1. tetragonal Cs₂AgCuBr₄Cl₂ [I4/mmm, tetragonal]: r²SCAN+rVV10 cell volume (Z = 2) 584.4 Å³, volume per atom 29.22 Å³
2. rhombohedral Pb₄SSe₃ [R3̄m, rhombohedral]: GFN1-xTB (tight binding) cell volume (hexagonal axes) 605.7 Å³, number of formula units Z 3, volume per atom 25.24 Å³
3. BeZnSnPbAs4 [I-4]: BEEF-vdW cell volume (16 atoms) 409.7 Å³
4. tetragonal Ni₂PtSn [P4/mmm, tetragonal]: DFT (r2SCAN) cell volume (Z = 1) 55.48 Å³